Formula  Symmetry  System  Method  Remark  Result
Ca₂Pd₆ZnB  R3̄m  -  r2SCAN  -  D(EF) 0.27 per eV per atom
LuBi₂O₄Cl  P4/mmm  -  r2SCAN  -  shortest Bi–O bond length 2.22 Å; shortest Lu–O bond length 2.34 Å; shortest Bi–Cl bond length 3.37 Å
Zr3IrPd2  Cmmm  -  r2SCAN  -  width of the hyperbolic region 0.00 eV; average interband contribution to Im(ε) in the 800–2500 nm range 48
Ba₃(PO₄)₂  R3̄m  holes  HSE06 + SOC  -  Seebeck coefficient α for a doping density of 1e+18/cm³ at 600 K 788 μV/K; Seebeck coefficient α for a doping density of 1e+19/cm³ at 600 K 590 μV/K; Seebeck coefficient α for a doping density of 1e+20/cm³ at 600 K 393 μV/K; Seebeck coefficient α for a doping density of 1e+21/cm³ at 600 K 204 μV/K
zinc-blende AlAs  F4̄3m  Al 2p3/2 core level  HSE06  -  binding energy below the valence band edge 72.63 eV
Rb2ZnCl2F2  I4/mmm  -  r²SCAN shifted to the HSE06 gap  -  refractive index at 589 nm (E ⊥ c) 1.60; index of refraction along c at a wavelength of 589 nm 1.66
amorphous Sn62In21Ga17 oxide  -  -  r²SCAN+rVV10  a learned potential made the glass  isochoric specific heat capacity from harmonic phonons at 100 K 0.161 J/(g K); isochoric specific heat capacity from harmonic phonons at 150 K 0.240 J/(g K); isochoric specific heat capacity from harmonic phonons at 200 K 0.302 J/(g K); isochoric specific heat capacity from harmonic phonons at 250 K 0.349 J/(g K); isochoric specific heat capacity from harmonic phonons at 300 K 0.384 J/(g K); isochoric specific heat capacity from harmonic phonons at 400 K 0.428 J/(g K)
InGaAlN₃  Cc  Zn substitutional on In, 1-in-6 replacement  HSE06  doubtful: a missing or small moment may come from starting with too little spin, or none  theoretical largest eigenvalue gap in the neighborhood of the Fermi level 2.902 eV; theoretical HOMO-LUMO energy gap ΔEHL 0.000 eV